rev-vdW-DF2 run on Hf2TeSe3 (space group P-3m1, No. 164) finished: volume of the conventional unit cell = 322.8 Å³, number of atoms in the cell = 12
GGA-PBE run on Mg2SSe (space group P3m1) finished: volume of the conventional unit cell (4 atoms) = 99.60 Å³
r2SCAN meta-GGA run on TiWPtAl3 (space group Amm2, No. 38) finished: volume of the conventional unit cell = 180.5 Å³, number of atoms in the cell = 12, volume per atom = 15.04 Å³
SevenNet-l3i5 (machine-learned potential) run on BaBi2O6 (space group P-31m, No. 162) finished: cell volume V = 164.0 Å³, number of atoms in the cell = 9
r2SCAN+rVV10 run on Cu2Bi4Te (space group R-3m, No. 166) finished: conventional cell volume (hexagonal axes, Z = 6) = 1205 Å³
GGA-PBEsol run on InGaB2N4 (space group I-42m, No. 121) finished: cell volume V = 145.9 Å³, number of formula units Z = 2
r2SCAN meta-GGA run on Cd2Ge2PSb3 (space group C2) finished: volume of the conventional unit cell = 464.8 Å³, number of formula units Z = 2
DFT-LDA run on Sc5SbAs4 (space group Immm, No. 71) finished: unit-cell volume (20 atoms) = 402.9 Å³